First-principles data

## AcZn2AlSi in No. 44
r²SCAN results
unit cell volume: 202.6 Å³
number of atoms in the cell: 10
volume per atom: 20.26 Å³

## HfSi3CGe3 in No. 25
mBEEF results
cell volume V (Z = 1): 154.1 Å³
volume per atom: 19.26 Å³

## Sr6MgAg in No. 139
r²SCAN results
conventional cell volume: 711.2 Å³
number of atoms in the cell: 16

## LiAs3O8 in No. 14
HSEsol results
unit-cell volume (Z = 2): 212.6 Å³

## ZrNbNi2Si4 in No. 99
GGA-PBEsol results
unit-cell volume (8 atoms): 113.3 Å³

## InGaMgO4 in R3m
MACE-MPA-0 (machine-learned potential) results
unit cell volume (hexagonal axes): 253.6 Å³
number of formula units Z: 3

## SmRh2Ge2 in No. 139
r²SCAN results
unit cell volume (Z = 2): 177.5 Å³

## ordered MoS1.25Se0.75 in No. 6
PBE+D3(BJ) results
unit cell volume: 218.2 Å³
number of atoms in the cell: 12

## Sc3GaO6 in No. 146
SevenNet-0 (machine-learned potential) results
volume of the conventional unit cell (hexagonal axes): 344.1 Å³
number of formula units Z: 3

## DyFe2Co3 in No. 186
r²SCAN results
volume of the conventional unit cell (12 atoms): 166.2 Å³

## CsAu3Te2 in No. 164
WC results
volume of the conventional unit cell (Z = 1): 195.9 Å³

## MgMo2S4 in No. 2
r²SCAN results
volume of the conventional unit cell (14 atoms): 243.7 Å³
volume per atom: 17.41 Å³